Calculated properties

Q: What does r2SCAN+rVV10 give for PdGa2Se4 in Pnnm?
A: The unit cell volume is 331.2 Å³, the number of formula units Z is 2 and the volume per atom is 23.66 Å³.

Task: estimate the PET-OMat-S (machine-learned potential) result for Al<sub>2</sub>LuLaO<sub>6</sub> in P4/mmm.
Answer: unit cell volume 105.0 Å³ and number of formula units Z 1